First-principles data

r2SCAN meta-GGA run on Na3Cr2ZrS6 (C2/m) finished: conventional cell volume (24 atoms) = 456.5 Å³
r2SCAN meta-GGA run on tetragonal Ru₂ZrGe₂ (I4/mmm) finished: cell volume V (10 atoms) = 166.0 Å³, volume per atom = 16.60 Å³